cubic silicon nitride; PBE+D3(BJ); unit cell volume: 462.6 Å³; number of atoms in the cell: 56
NbCoSi [F-43m]; AM05; conventional cell volume (12 atoms): 172.4 Å³
gallium antimonide (GaSb); r2SCAN; cell volume (8 atoms): 229.5 Å³; volume per atom: 28.69 Å³
Zn2SCl2 [P-3m1]; r2SCAN+D3(BJ); conventional cell volume: 94.99 Å³; number of atoms in the cell: 5; volume per atom: 19.00 Å³
Au1 C1 Rh1 Sr2 [P4/mmm]; r2SCAN; unit cell volume: 115.2 Å³; number of formula units Z: 1; volume per atom: 23.04 Å³
Al4 Co3 Ru1 [R-3m]; r2SCAN; volume of the unit cell (hexagonal axes): 283.2 Å³; number of atoms in the cell: 24; volume per atom: 11.80 Å³
CsCl-type InRh [Pm-3m]; MACE-MPA-0 (machine-learned potential); unit cell volume (Z = 1): 33.95 Å³
Pt1 Si1 V6 [Pm-3]; r2SCAN; unit cell volume (Z = 1): 106.1 Å³
CaEuPdPtGe6 [Amm2]; PBEsol; conventional cell volume: 391.5 Å³; number of atoms in the cell: 20
Mo1 S4 W1 [Pm]; MACE-MPA-0+D3(BJ) (machine-learned potential); unit-cell volume: 106.0 Å³; number of formula units Z: 1
Al3 Rh1 [P6_3/mmc]; PBEsol; unit cell volume (Z = 2): 121.0 Å³
Bi1 O8 V2 Y1 [I-4]; MACE-MPA-0 (machine-learned potential); conventional cell volume: 307.1 Å³; number of formula units Z: 2
Ta3Bi5 [P21/m]; r2SCAN+rVV10; unit cell volume: 2287 Å³; number of formula units Z: 10
Mg2HgO3 [C2/m]; r2SCAN+rVV10; conventional cell volume: 279.1 Å³; number of atoms in the cell: 24; volume per atom: 11.63 Å³
ordered Ga0.75Al0.25P [Cm]; PBE; cell volume V: 333.6 Å³; number of atoms in the cell: 16; volume per atom: 20.85 Å³
Ni1 Pt2 Ru3 [C2/m]; LDA; conventional cell volume (Z = 2): 159.4 Å³
Bi3 La8 Se1 Te4 [R-3m]; r2SCAN+rVV10; volume of the unit cell (hexagonal axes, Z = 3): 1634 Å³
ThZn2 [P6/mmm]; r2SCAN; unit cell volume: 64.29 Å³; number of formula units Z: 1
Al6 Ba3 O16 Si2 [C2]; r2SCAN; volume of the conventional unit cell (Z = 2): 811.1 Å³
Mo5 Nb4 Ti1 [P4/mmm]; r2SCAN; cell volume V: 164.9 Å³; number of formula units Z: 1; volume per atom: 16.49 Å³
Al1 Cu1 Te4 Zn2 [Ama2]; SevenNet-0 (machine-learned potential); cell volume: 921.1 Å³; number of formula units Z: 4
Mn1 Pt5 [Cmmm]; HSE06; conventional cell volume (Z = 2): 181.3 Å³
Fe10 Si1 [C2/m]; r2SCAN; unit cell volume (22 atoms): 253.9 Å³
hexagonal tungsten disilicide; PBEsol; unit cell volume (Z = 3): 119.9 Å³